Ba2PdAl4Si3 (space group P-4m2, No. 115) | DFT-r2SCAN | Si 3p PDOS per atom integrated over occupied states 3.2 | occupied Si 3p band centre relative to E_F -3.49 eV
LaAg (space group Pnma, No. 62) | DFT-r2SCAN | La 5d PDOS per atom integrated over occupied states 2.3 | occupied La 5d band centre relative to E_F -1.56 eV | La 4f PDOS per atom integrated over occupied states 0.1 | occupied La 4f band centre relative to E_F -1.70 eV | Ag 4d PDOS per atom integrated over occupied states 9.7 | occupied Ag 4d band centre relative to E_F -5.29 eV